DFT results

PBEsol predicts that Cs<sub>2</sub>BaSn<sub>2</sub>Te<sub>4</sub> (space group C2/m, #12) has an electron effective mass m* of 0.24 mₑ.
r2SCAN+rVV10 predicts that Tl<sub>2</sub>SrCeS<sub>4</sub> (space group P2/m, #10) has an electron effective mass m* of 13.00 mₑ.
HSE06 gives Na<sub>3</sub>YO<sub>3</sub> (space group Pm-3m, #221) an electron effective mass m* of 0.43 mₑ.
r²SCAN predicts that ordered In<sub>0.5</sub>Ga<sub>0.5</sub>F<sub>3</sub> (space group R-3, #148) has an electron effective mass m* of 0.52 mₑ.
r²SCAN gives La<sub>3</sub>YLu<sub>2</sub>O<sub>9</sub> (space group P3m1, #156) an electron effective mass m* of 2.13 mₑ.
r2SCAN+D3(BJ)-ATM predicts that Cs4Cd2Se3S (space group Cm) has an electron effective mass m* of 0.29 mₑ.
r2SCAN+rVV10 gives Ca(SH)<sub>2</sub> (space group P-3m1, #164) an electron effective mass m* of 0.66 mₑ.
r2SCAN+rVV10 predicts that CuUCl<sub>6</sub> (space group C2/m, #12) has an electron effective mass m* of 1.70 mₑ.
PBEsol predicts that Ba<sub>3</sub>SrBi<sub>2</sub>O (space group Immm, #71) has an electron effective mass m* of 0.12 mₑ.
rVV10 predicts that C<sub>6</sub>H<sub>16</sub>O<sub>14</sub> (space group P-1, #2) (under 0.5 GPa pressure) has an electron effective mass m* of 0.67 mₑ.
optPBE-vdW predicts that SiTeS (space group Ima2, #46) has an electron effective mass m* of 0.55 mₑ.
vdW-DF2 predicts that C<sub>34</sub>H<sub>44</sub> (space group P-1, #2) has an electron effective mass m* of 4.80 mₑ.
r2SCAN+U gives MgV4O10 (space group P-1) an electron effective mass m* of 12.00 mₑ.
r²SCAN gives B-type Sc<sub>2</sub>O<sub>3</sub> (space group C2/m, #12) an electron effective mass m* of 3.10 mₑ.
r²SCAN gives SrLaScO<sub>4</sub> (space group I4mm, #107) an electron effective mass m* of 0.77 mₑ.
r2SCAN+rVV10 predicts that CdInSbSe (space group R3m, #160) has an electron effective mass m* of 0.05 mₑ.